Simulation summary

Q: What does DFT-HSE06 give for ZnCd3Se4 (R3m) (at 2 gigapascals)?
A: The volume strain ε_V is -3.482 %.

Q: What does DFT-r2SCAN give for Ga7As4Sb3 (R3m) (at 8 GPa)?
A: The volume strain ε_V is -9.770 %.

Q: What does DFT-r2SCAN give for CaGeTe2 (R-3m) (at 1 gigapascals)?
A: The volume strain ε_V is -2.115 %.

Task: estimate the DFT-r2SCAN result for GaBAs2 (R3m) (at 7.5 gigapascals).
Answer: volume strain ε_V -6.712 %

Task: estimate the DFT-r2SCAN result for Cu5Ag (P4/mmm) (at 5 gigapascals).
Answer: volume strain ε_V -3.077 %

Task: estimate the DFT-r2SCAN result for Al3AsSb2 (P3m1) (at 1 GPa).
Answer: volume strain ε_V -1.578 %

Task: estimate the DFT-r2SCAN result for CoMgK2H6 (P-3m1) (at 7.5 gigapascals).
Answer: volume strain ε_V -19.80 %

Task: estimate the DFT-r2SCAN result for Fe3WSi2 (P4/mmm) (at 6 gigapascals).
Answer: volume strain ε_V -1.941 %

Task: estimate the DFT-r2SCAN result for CoSi2 (I4/mcm) (at 6 gigapascals).
Answer: volume strain ε_V -2.857 %

Q: What does DFT-r2SCAN give for BeTe (P4_2/mnm) (at 2 gigapascals)?
A: The volume strain ε_V is -3.389 %.